PBEsol Born-Oppenheimer dynamics with relativistic knock-on kinematics predicts that the Cd recoil in AlP under +1.5% strain has a threshold electron energy for displacement of 255 keV.
PBEsol Born-Oppenheimer dynamics with relativistic knock-on kinematics gives Cd knocked out of GaAs at −2.5% strain a threshold electron energy for displacement of 277 keV.